First-principles data

* NiGd2BaO5 (Immm): PBEsol, Reuss's bound at 300 K PBEsol Reuss bulk modulus KR at room temperature 134.1 GPa